Calculated properties

1. ScIn₅N₆ (#156), neutral In vacancy defect (site 5 of 5), 36 atoms/cell: r2SCAN (remark: doubtful) largest atomic spin magnetic moment 0.559 μ_B